DFT results

When orthorhombic Ru₂PtNiAl₄ intermetallic (Pmm2, no. 25) is calculated with mBEEF, the volume of the unit cell (Z = 1) is 103.3 Å³.